First-principles data

RuAsTe in P21/c
functional: r2SCANh
E_form: -0.6 eV/atom

Pb on an a-HfO2 substrate
functional: r2SCAN with HSE06 band edges
remark: a learned potential made the glass; doubtful
p-type SBH: 3.75 eV

C12H8CuN10 in P21/c
functional: r2SCAN+rVV10
stiffness matrix element C44: 1.2 GPa
stiffness matrix element C55: 4.7 GPa
stiffness matrix element C66: 9.6 GPa
stiffness matrix element C15: 1.3 GPa
stiffness matrix element C25: -0.9 GPa
stiffness matrix element C35: -5.1 GPa

triclinic copper tungstate
functional: HSE06, corrected for spin-orbit coupling
E_form: -1.7 eV/atom
measured: formation enthalpy -1105 kJ/mol (298 K)

Tl3Sm2ErSe6 in C2/m
functional: r2SCAN+rVV10
remark: 4f levels left out
convex hull distance ΔE_hull: 2 meV per atom
ρ_calc: 7.42 g/cm³
E_form (SOC): -1.563 eV/atom

Ni on AlGaN2(10-10)
functional: r2SCAN meta-GGA
specific interfacial energy: 2.35 J/m2

MoCrNi2 in I4/mmm
functional: r2SCAN meta-GGA
Mo–Cr nearest-neighbor distance: 2.55 angstrom
first-neighbor distance r(Ni–Ni): 2.55 angstrom

C5H6CoO4 in P2/c
functional: r2SCAN+rVV10
convex hull distance ΔE_hull: 121 meV per atom
cohesive energy (E_coh): 4.94 eV/atom
ρ_calc: 2.15 g/cm³

CsMgPuS3 in Cmcm
functional: r2SCAN+rVV10 shifted to the HSE06 gap
static refractive index n(0): 2.00
ion-clamped dielectric constant: 4.00
refractive index at a wavelength of 589 nm: 2.06
optical birefringence (λ → ∞): 0.136
optical anisotropy Δn (589 nm): 0.160
reciprocal dispersive power: 24

CaCuO2(110) surface in Cmmm, 13.5 Å thick film
functional: r2SCAN meta-GGA
mean nearest-neighbour (NN) spacing: 1.969 angstrom
distance between the top and bottom atomic planes of the slab: 12.59 angstrom
minimum distance between any two atoms: 1.751 angstrom

BaNdCuO2(BO3) in P4bm, T = 300 K
functional: r2SCAN meta-GGA
grain-interior phonon thermal conductivity parallel to a at 100 nm grain size: 3.2 W/(m·K)
b-axis lattice thermal conductivity of a single 100 nm grain: 3.2 W/(m·K)
κL ∥ c (within one 100 nm grain): 1.3 W/(m·K)

Sb2Se2Te in R3m, antimony-site zirconium (ZrSb) (next to 6 Se), sublattice concentration 1/14
functional: TM
remark: doubtful: it includes the strain energy of another functional's geometry
substitution energy E_sub: -2.4 eV

CuMgO2 in C2/m, double counting: following, bands: pbesol, kelvin: 600
functional: PBEsol+DMFT at 600 K, paramagnetic
largest screened local moment along one axis from paramagnetic DMFT: 0.88 μB
max. local √⟨m_z²⟩ (DMFT): 0.95 μB

Ce2Mn3Cu9As7 in P-6
functional: r2SCAN meta-GGA
maximum spin moment within an atomic sphere: 4.09 μB

Nb2Ru3Sn2 in R3m
functional: r2SCAN with spin–orbit coupling
remark: The undoped crystal's own electrons and holes change the coefficient by 10 μV/K or more up to 10¹⁸ per cm³ at 300 K, up to 10¹⁹ at 600 K and up to 10²⁰ at 900 K, and the second set's often at heavier doping and lower temperature too. Those values, of which some even have their sign reversed, hang on the gap, and on giving electrons and holes the same relaxation time. HSE06 gives these bands a gap of 0.69 eV
intrinsic a-axis conductivity per unit relaxation time (σa/τ) at room temperature: 0.015 ×10¹⁸ per Ω m s
intrinsic a-axis conductivity per unit relaxation time (σa/τ) at T = 600 K: 0.62 ×10¹⁸ per Ω m s
intrinsic a-axis conductivity per unit relaxation time (σa/τ) at T = 900 K: 2.6 ×10¹⁸ per Ω m s
c-axis electrical conductivity per relaxation time σ/τ of the undoped material at room temperature: 0.022 ×10¹⁸ per Ω m s
c-axis electrical conductivity per relaxation time σ/τ of the undoped material at 600 K: 0.74 ×10¹⁸ per Ω m s
c-axis electrical conductivity per relaxation time σ/τ of the undoped material at 900 K: 3.0 ×10¹⁸ per Ω m s

Mg2Pt9Zn in P4/mmm
functional: r2SCAN meta-GGA
L* (CIELAB colour): 85
colour parameter a*: -4
CIELAB yellow-blue coordinate b*: 0.00
chroma (C*ab): 4